Calculated properties

Ir4La2Sb3Zn (#115) was studied in DFT-r2SCAN, where its DOS at E_F with SOC equals 0.44 per eV per atom.
Within DFT-r2SCAN, AuIn3Mg3Pd2 (#189) is found to have a DOS at E_F with SOC of 0.23 per eV per atom.